Computed values

| formula | space group | method | cell volume [Å³] | number of atoms in the cell |
|---|---|---|---|---|
| NaAsS2 | C2/c | r2SCAN | 359.2 | 16 |